Simulation summary

compound & space group & functional & result \\
\hline
Ga$_{3}$N$_{2}$O$_{2}$F$_{11}$ & C2/m, monoclinic & r2SCAN+rVV10 & modulus of rigidity 36 GPa; Young's modulus 91 GPa \\
cubic TbCu4Au & F-43m & r²SCAN & modulus of rigidity 43.8 GPa; Young's modulus 118 GPa; Poisson coefficient 0.35; theoretical density 11.5 g/cm^3; hydrostatic bulk modulus 133 GPa; universal anisotropy factor A$_{U}$ 0.03 \\